Calculated properties

We ran DFT-r2SCAN on a neutral potassium vacancy defect (Vac_{K}) in KHo(CO3)2 (C2/c) (K-rich) and found that its unrelaxed defect formation energy is 5.68 eV.

When a neutral Ti vacancy in B2 TiRu (Pm-3m) (Ti-rich) is calculated with DFT-r2SCAN, the unrelaxed defect formation energy is 4.39 eV and the change in net magnetic moment is 0.0 μB.

When a neutral cobalt vacancy defect (Vac_{Co}) in Th8Co3IrSe4 (R-3m) (Co-rich) is calculated with r²SCAN+rVV10, the unrelaxed defect formation energy is 1.50 eV and the change in net magnetic moment is 0.0 μB.

We ran DFT-r2SCAN on a neutral aluminum vacancy defect (Vac_{Al}) in AlSiCN (P3m1) (Al-rich) and found that its unrelaxed defect formation energy is 9.06 eV and its change in net magnetic moment is 3 μB.